crystal; space group; functional; result
AcScF₆; R3̄; DFT (r2SCAN); "conventional cell volume (hexagonal axes) 493.0 Å³; number of formula units Z 3"
Li₂BaCaSb₂; P3̄m1; DFT-PBEsol; "volume of the unit cell 162.0 Å³; number of formula units Z 1"